sodium cobalt phosphate (NaCoPO4) in P2_1/c, #14
functional: r²SCAN+U
elastic modulus c44: 27.1 GPa
elastic modulus c55: 23.8 GPa
elastic modulus c66: 15.7 GPa
elastic modulus c15: -2.8 GPa
elastic modulus c25: 3.6 GPa
elastic modulus c35: 0.6 GPa

Na3Ag2AuF6 in C2/m, #12
functional: r2SCAN
a-axis lattice constant: 5.616 Å
b-axis length: 9.709 Å
unit-cell edge length c: 6.820 Å
ρ: 5.525 g/cm³
mean NN distance: 2.090 Å
∠(a, c) of the conventional cell: 105.7 deg

Ge2Sb2Se5 in P-3m1, #164, conduction electrons
functional: r²SCAN with spin–orbit coupling
remark: The undoped crystal's own electrons and holes change the coefficient by 10 μV/K or more up to 10¹⁹ per cm³ at 600 K and up to 10¹⁹ at 900 K, and the second set's often at heavier doping and lower temperature too. Those values, of which some even have their sign reversed, hang on the gap, and on giving electrons and holes the same relaxation time. r2SCAN usually makes a gap too narrow. HSE06 gives these bands a gap of 0.38 eV
maximum PF/τ at 300 K: 16 ×10¹⁰ W/(m K² s)

NaYGeO4 in Pnma
functional: r²SCAN with independent particles and HSE06's gap, at long wavelengths
IPA birefringence Δn(0) in the static limit: 0.028
zero-frequency IPA refractive index n(0): 1.72

ScCoNiB2 in I-4m2, #119
functional: r2SCAN
bulk resistivity at room temperature: 10 μΩ-cm

CoNi2Al4 in R-3m, #166
functional: r2SCAN
NN Ni–Al separation: 2.41 Å
NN Co–Al separation: 2.47 Å

Hg2P3Cl in C2/c, #15, substitutional selenium on the chlorine site
functional: r²SCAN with HSE06 band edges
(0/-) CTL above the VBM: 0.32 eV
(0/-) CTL below the CBM: 1.43 eV

lanthanum monoselenide/α-Ga2O3(0001) metal-semiconductor junction
functional: r2SCAN
interfacial energy γ: -2.34 J/m²

C20H32CoN6O12 in P-1, #2
functional: r²SCAN+rVV10
valence band edge splitting ΔEv between spin channels: 0.11 eV
CBM offset between the two spin channels: 0.01 eV

ZnNiScO4 in C2/c
functional: r²SCAN+U
elastic modulus c11: 246 GPa
elastic modulus c12: 149 GPa
elastic modulus c13: 134 GPa
elastic modulus c22: 229 GPa
elastic modulus c23: 128 GPa
elastic modulus c33: 234 GPa

Pt2GaSi2 in P6_3/mmc, #194
functional: r2SCAN
volume-normalised absorption cross-section of a small spherical particle in water over 400–700 nm: 17 μm²/μm³
volume-normalised absorption cross-section of a small spherical particle in water over 700–1350 nm: 6.5 μm²/μm³

amorphous Si88H12 at 2.099 g/cm³
functional: r²SCAN+rVV10
remark: a learned potential made the glass; this method failed its lab check; its conductivities tend to be low
AF thermal conductivity at 600 K: 0.693 W/(m·K)

BaHfSe2S in P4/mmm, #123
functional: r²SCAN+rVV10
Pugh's ratio B/G: 1.78
longitudinal acoustic velocity: 4.56 km/s
transverse speed of sound: 2.58 km/s
mean sound velocity vm: 2.87 km/s
θ_Debye: 285 K
minimum lattice thermal conductivity: 0.60 W/(m·K)

ZrCu4Ag in F-43m, #216, Sn in dilute solid solution
functional: r2SCAN
remark: it replaces Ag; with a chemical potential of -0.14 eV for the replaced atom
dissolution energy from the elemental solute: -0.39 eV

HoY4N5 in I4/mmm
functional: r2SCAN
remark: 4f levels left out
energy above the convex hull: 1 meV atom⁻¹
ρ: 6.72 g/cm³

silver aluminum selenide (AgAlSe2) in P-4m2, #115, (001) in-plane biaxial strain of +1.5%
functional: WC
calculated electronic band gap: 0.6 eV
experiment: unstrained AgAlSe2 (chalcopyrite, I-42d): band gap 2.55 eV

(010)-oriented Fe5Pd surface in Cmmm, #65
functional: r2SCAN
surface formation energy: 2.0 J/m²

Rb3SmTm2Te6 in C2/m, #12
functional: r²SCAN+rVV10 shifted to the HSE06 gap
remark: 4f levels left out
calculated blueshift of the absorption onset from the bandgap: 0.94 eV
absorption threshold for vertical transitions at α = 10 μm⁻¹: 2.97 eV
optical absorption coefficient for vertical transitions at a wavelength of 589 nm: 0.00 per μm
ideal solar cell efficiency for a 0.5 μm thick absorber with direct absorption only: 3.9 %

YBi2O4Br in P4/mmm, #123, 600 K
functional: r2SCAN
a-axis κph within one 100 nm crystallite: 4.0 W/(m·K)
single-grain lattice thermal conductivity κl (b axis, 100 nm grain): 4.0 W/(m·K)
grain-interior phonon thermal conductivity parallel to c at 100 nm grain size: 0.63 W/(m·K)

Cd8Te7Se in F-43m, #216, tellurium self-interstitial
functional: r²SCAN+rVV10 with HSE06 band edges
zero-phonon line energy E_ZPL for capture of an electron by the defect with charge +1: 1.11 eV
structural relaxation energy after a defect of charge +1 captures an electron: 0.22 eV
mean phonon energy Eph for capture of an electron by the +1 charge state: 14 meV
classical ΔEb for nonradiative electron capture at charge +1: 0.91 eV
emission peak energy for radiative electron capture in charge state +1: 0.89 eV
PL band width W(300 K) for electron capture by the +1 state: 0.25 eV

CaMg2Au4In in R-3m
functional: r2SCAN
reflectivity at 450 nm: 74 %
reflectivity at 550 nm: 72 %
reflectivity at 633 nm: 68 %
reflectivity at 650 nm: 69 %

Hf5ZrN4 in C2/m, #12
functional: r2SCAN
density of states at the Fermi level: 0.42 per eV per atom

AuGe2S2 in C2/m, #12, conduction electrons
functional: r²SCAN with spin–orbit coupling
remark: The undoped crystal's own electrons and holes change the coefficient by 10 μV/K or more up to 10²¹ per cm³ at 300 K, up to 10²¹ at 600 K and up to 10²¹ at 900 K, and the second set's often at heavier doping and lower temperature too. Those values, of which some even have their sign reversed, hang on the overlap, and on giving electrons and holes the same relaxation time. r2SCAN can close a real gap. HSE06 gives these bands no gap
thermoelectric power at 900 K and a carrier density of 1e+18 cm⁻³: 26 μV/K
thermoelectric power at 900 K and a carrier density of 1e+19 cm⁻³: 26 μV/K
thermoelectric power at 900 K and a carrier density of 1e+20 cm⁻³: 25 μV/K
thermoelectric power at 900 K and a carrier density of 1e+21 cm⁻³: 15 μV/K

Sc4ZrCo5 in P4/mmm, #123
functional: r²SCAN with spin–orbit coupling
spin-only magnetisation: 0.13 T